When AlSiP (P3m1) is calculated with r²SCAN, the conventional cell volume (Z = 2) is 122.8 Å³.

We ran rev-vdW-DF2 on Au₂Cu₂SnSb (R3m) and found that its cell volume V (hexagonal axes, 18 atoms) is 365.1 Å³ and its volume per atom is 20.28 Å³.